First-principles data

Crystal, Symmetry, System, Method, Remark, Result, expt.
monoclinic Cu2AgZn2Ga2, C2/m, -, r2SCAN, -, modulus of the gallium nuclear quadrupole coupling e²Qq/h 18.0 MHz; highest Ga NQR frequency 9.11 MHz, -
PbAt2, R-3m, -, r²SCAN+rVV10 shifted to the HSE06 gap, -, refractive index n (λ → ∞) 2.72; high-frequency relative permittivity 7.39; real part of the complex refractive index at 589 nm 3.08; long-wavelength birefringence 0.013; Δn(589 nm) 0.053; photon energy at which the direct absorption coefficient reaches 1 μm⁻¹ 2.48 eV, -
Sc6InBi, P4/mmm, -, r2SCAN, -, net spin magnetic moment including spin–orbit interaction 5.40 μB per formula unit, -
glassy Te75Sb25, -, -, a learned potential, -, density 6.076 g/cc; total atomic number density 29.009 atoms/nm³; average coordination number 3.124, -
SrSb2O6(10-12) [P-31m]/Ba2OTe(001) [P4/nmm] stack, -, -, r²SCAN+rVV10, -, W_sep 1.06 J/m²; shortest interatomic distance across the interface 2.56 Å; interfacial dipole shift 2.22 eV, -
Zn2OS, I-42d, -, r2SCAN, -, "u_rms,∥c(Zn, 298 K) 0.096 Å; u_rms of Zn perpendicular to c at 298 K 0.095 Å; u_rms,∥c(O, 298 K) 0.087 Å; u_rms of O perpendicular to c at 298 K 0.085 Å; u_rms,∥c(S, 298 K) 0.092 Å; u_rms of S perpendicular to c at 298 K 0.087 Å", -
InAs(100) contacted by Au, -, -, r²SCAN with HSE06 band edges, this method failed a lab check: a barrier's change between two contacts on one III–V crystal; this method failed a lab check: a barrier's change between two nitrides or other such compounds on Si or Ge, n-type Schottky barrier -0.329 eV; p-type Schottky barrier 0.579 eV, Au on InAs: Schottky barrier for holes 0.47 eV (p-type)
C18H10Cl8CuF4N2S2, P-1, -, HSE06, -, magnitude of the largest Cu magnetic moment within atomic spheres 0.66 μ_B, -
monoclinic K2Li2ThS4, C2/m, "(010) facet, 6.2 Å slab", r2SCAN, -, E_vac − E_CBM 1.33 eV, -
orthorhombic ZrNi, Pmma, -, r2SCAN, -, average net Bader charge per Zr atom 1.36 e; average net Bader charge per Ni atom -1.36 e, -
monoclinic Zn2MnWO6, P2_1/c, -, r²SCAN+U, -, electron effective mass at 7° from the a axis 1.4 m_0; electron mass 7° off the ab-plane normal 2.3 m_0; b-axis electron effective mass 2.7 m_0, -
ScRhCoSi2, C2, -, PBEsol, doubtful: it relaxed to a cell whose proportions differ from the given one's by over 8%, volume 14.3 Å³ per atom, -
monoclinic CsScBr4, C2/c, -, r²SCAN+rVV10 shifted to the HSE06 gap, -, refractive index n (λ → ∞) 1.82; high-frequency relative permittivity 3.30; real part of the complex refractive index at 589 nm 1.86; long-wavelength birefringence 0.042; Δn(589 nm) 0.051; Abbe number V_d 23, -
trigonal BaMg2PAs, P3m1, -, GW (G0W0@HSE06), -, computed smallest direct gap 2.712 eV, -
orthorhombic PdSn3, Cmce, "(110) facet, terminated by half a layer of Sn, with Pd beneath", r2SCAN, -, surface energy per unit area 0.65 J/m², -
monoclinic ordered Mg0.4Cd0.4Hg0.2Se0.2Te0.8, Cm, -, r2SCAN, -, lowest zone-center optical phonon frequency (negative if imaginary) 20.96 1/cm, -
La2IrBr, R-3m, -, r²SCAN+rVV10, -, wavelength of the reflectance dip 560 nm; R_min at the reflectivity dip 21 %, -
tetragonal Zr2RuPtSb2, I-42d, -, r2SCAN, -, frequency of the strongest IR mode 219 1/cm; integrated molar absorption coefficient of the strongest IR band 592 km/mol; summed IR intensity ΣI_IR 2262 km/mol; maximum polar LO phonon wavenumber 252 1/cm, -
hexagonal zirconium(IV) selenide (ZrSe2), P6_3mc, at a temperature of 600 K, r²SCAN+rVV10, -, wavenumber below which modes carry 50% of the heat in a polycrystal with 100 nm grains 62 1/cm; wavenumber below which modes carry 90% of the heat in a polycrystal with 100 nm grains 135 1/cm, -
CuAl on CdSe(10-10), -, -, r2SCAN, -, γ_int 0.65 J/m², -
chalcopyrite TlCuS2, I-42d, -, r2SCAN, -, vib. free energy (50 K) 30 meV per atom; vib. free energy (100 K) 25 meV per atom; vib. free energy (200 K) 2 meV per atom; vib. free energy (298 K) -30 meV per atom; vib. free energy (600 K) -174 meV per atom; vib. free energy (1000 K) -423 meV per atom, -
tetragonal Mn2VO6, P4_2/mnm, -, r²SCAN+U, -, minimum manganese–oxygen bond distance d_min 1.89 Å; minimum vanadium–oxygen bond distance d_min 1.90 Å, -
orthorhombic Y3BiO6, Cmc2_1, -, r²SCAN+SOC, -, undoped Seebeck coefficient α at 900 K (scattering rate ∝ DOS) -807 μV/K, -
rhombohedral Ra2AcSbO6, R-3, -, r²SCAN shifted to the HSE06 gap, -, ordinary refractive index at 589 nm 1.99; real part of the refractive index for E ∥ c at 589 nm 1.98, -
NiS2, -, sheet, r2SCAN, -, unit-cell edge length a 5.177 Å; b-axis length 5.298 Å; height difference Δz between the highest and lowest atoms 1.152 Å, -
MoW3Se8, P-6m2, -, LDA, -, lowest zone-center optical phonon frequency (negative if imaginary) 97.19 1/cm, -
blue gold (AuIn2), -, uniaxial [110] strain of -0.75%, PBEsol, -, lowest zone-center optical phonon frequency (negative if imaginary) 114.8 1/cm, -
orthorhombic Cr2CoP3, Pnma, "double counting: fixed, bands: pbesol, kelvin: 600", "PBEsol+DMFT at 600 K with a fixed double counting, paramagnetic", -, "energy gap from paramagnetic DMFT 0.0 eV; mass renormalisation factor within DMFT 1.76; DMFT-calculated electronic heat capacity coefficient per f.u. 24.2 mJ/(mol K²); maximum persistent local moment μ_loc (one Cartesian component, paramagnetic DMFT) 0.81 μ_B; highest DMFT-calculated instantaneous local moment along the quantization axis 2.11 μ_B", -
cubic Ni6In2C, Fm-3m, "(111) facet, 13.0 Å slab", r2SCAN, -, work function 4.81 eV, -
K2Ag2PuTe4, C2/m, -, r²SCAN+rVV10, -, average net Bader charge per K atom 0.80 e; average net Bader charge per Ag atom 0.08 e; average net Bader charge per Pu atom 1.62 e; average net Bader charge per Te atom -0.84 e, -
tetragonal VRu2Zn, P4/mmm, -, PET-OMAD-S (machine-learned potential), without LO-TO splitting, ω_max(Γ) 280 1/cm, -
cubic ScAgCuCd, F-43m, -, SevenNet-l3i5 (machine-learned potential), -, lowest zone-center optical phonon frequency (negative if imaginary) 81.46 1/cm, -